{"compound": "Ba₂Au₇In", "space_group": "P4̄m2", "method": "r²SCAN", "mean Bader charge (Ba) [e]": 1.40, "mean Bader charge (Au) [e]": -0.48, "mean Bader charge (In) [e]": 0.57}
{"compound": "4H-silicon carbide", "space_group": "P6₃mc", "system": "Be_Si", "method": "HSE06", "remark": "another spin is within 0.1 eV", "net spin moment (charge 0) [μB]": 2}
{"compound": "BaRhPt2In4", "space_group": "R-3m", "method": "r²SCAN", "calculated band gap [eV]": 0.0}
{"compound": "Zr4In2CP", "space_group": "P-3m1", "method": "r²SCAN", "states at the Fermi level [per eV per atom]": 0.43}
{"compound": "Co₂ZnGe", "space_group": "P4/mmm", "method": "r²SCAN", "largest spin moment within a sphere [μB]": 0.81, "best other order less best altermagnet [meV per magnetic atom]": -8.9}
{"compound": "ordered PdGe₀.₅Si₀.₅(100)", "space_group": "P2₁", "system": "9.8 Å thick film", "method": "PBEsol", "surface energy [J/m2]": 0.8}
{"compound": "Sr₂Zr₇O₁₆", "space_group": "R3̄", "system": "Hᵢ", "method": "r2SCAN with HSE06 band edges", "remark": "further charges may be stable", "transition level above valence band (+1/-1) [eV]": 3.61, "transition level below conduction band (+1/-1) [eV]": 2.06}
{"compound": "ordered Ba₁.₅Sr₀.₅Pd₂Ag", "space_group": "C2", "method": "GAM", "density of states within about 0.4 eV of the Fermi level [states/eV per atom]": 0.483, "energy of mixing from Sr2Pd2Ag and Ba2Pd2Ag in the Immm structure [meV/atom]": 2.699}
{"compound": "LiEu₂Ge₃", "space_group": "Pnnm", "method": "r²SCAN", "interband ε2 (3 eV)": 12, "interband ε2 (5 eV)": 8.4}
{"compound": "ordered In₀.₂₅Al₀.₇₅P(100)", "space_group": "P4̄3m", "system": "In (out of InAl) termination above 2 P, from the bulk band edges", "method": "r²SCAN", "surface ionization energy [eV]": 5.0}
{"compound": "Sr2Au6Zn3", "space_group": "R-3c", "method": "r²SCAN", "reflectance (450 nm) [%]": 62, "reflectance (550 nm) [%]": 65, "reflectance (633 nm) [%]": 61, "reflectance (650 nm) [%]": 60}
{"compound": "La₃CrN₅(100)", "space_group": "I4/mcm", "system": "La termination above 2 N", "method": "r²SCAN", "remark": "The ionisation energy lies outside the usual range, so it may be wrong", "calculated gap at face [eV]": 0.70}
{"compound": "BaNiN₃", "space_group": "C2/m", "method": "r²SCAN", "gap slope with pressure [meV/GPa]": -31.1, "calculated gap slope with log volume [eV]": 1.11, "calculated least direct gap slope with log volume [eV]": 0.92, "hydrostatic bulk modulus [GPa]": 35.6}
{"compound": "Mg₃Rh₂PdIn₃", "space_group": "P6̄2m", "method": "r²SCAN", "reflectance (450 nm) [%]": 43, "reflectance (550 nm) [%]": 50, "reflectance (633 nm) [%]": 54, "reflectance (650 nm) [%]": 55}
{"compound": "ordered YTe₀.₅S₀.₅", "space_group": "R3̄m", "method": "HSE06", "calculated band gap with spin-orbit coupling [eV]": 0.00}
{"compound": "Ta₄SiC₂As", "space_group": "P6̄m2", "method": "rev-vdW-DF2", "calculated band gap [eV]": 0.0}
{"compound": "CrNi₁₂Si₃", "space_group": "P4/mmm", "method": "r²SCAN", "remark": "metallic, and in good metals electrons carry most of the heat", "bulk over shear modulus": 2.10, "longitudinal sound speed [km/s]": 6.73, "transverse sound speed [km/s]": 3.63, "mean sound speed [km/s]": 4.05, "Debye temperature [K]": 550, "minimum lattice thermal conductivity [W/(m K)]": 1.6}
{"compound": "K₂MgF₄", "space_group": "I4/mmm", "system": "at T = 300 K", "method": "r²SCAN", "cubic forces at classical thermal displacements percent of harmonic": 20, "four phonon percent of heat carrying phonons scattering": 17, "tunnelling percent of conductivity": 9}
{"compound": "La₆PtTe₂", "space_group": "P6̄2m", "method": "r2SCAN+rVV10", "energy above hull [meV/atom]": 19, "cohesive energy [eV/atom]": 5.16, "density [g/cm³]": 7.68, "formation energy with spin-orbit coupling [eV/atom]": -1.098}
{"compound": "pyrite-type palladium diarsenide (100)/monoclinic AlWO₄ (201̄)", "method": "r2SCAN+rVV10", "shortest distance across [Å]": 1.85, "interface dipole [eV]": -0.437}
{"compound": "β-lithium gallium oxide", "method": "r²SCAN", "elastic constant (C11) [GPa]": 181, "elastic constant (C12) [GPa]": 73.1, "elastic constant (C13) [GPa]": 56.5, "elastic constant (C22) [GPa]": 148, "elastic constant (C23) [GPa]": 55.4, "elastic constant (C33) [GPa]": 163}
{"compound": "CrMoPt₆", "space_group": "P6̄m2", "method": "r2SCAN+rVV10", "density of states within about 0.4 eV of the Fermi level [states/eV per atom]": 1.019, "spin polarisation near the Fermi level [%]": 27.32, "largest spin moment on one atom [μB]": 3.323, "energy of mixing from MoPt3 and CrPt3 in the P63/mmc structure [meV/atom]": -19.99}
{"compound": "Sr₆N₃I₂Cl", "space_group": "P3̄m1", "method": "r2SCAN+rVV10", "calculated band gap [eV]": 2.2}
{"compound": "Pd₆Au₅Sn", "space_group": "Immm", "method": "r²SCAN", "volume [Å³/atom]": 16}